First-principles data

Sc2SbO [Pmmn] was studied in Eliashberg theory (on r2SCAN's linear response, with PBEsol's spin-orbit correction), where its r2SCAN λ⟨ω²⟩ with spin-orbit correction where applied equals 273 meV² and its Allen–Dynes logarithmic average frequency equals 18.4 meV.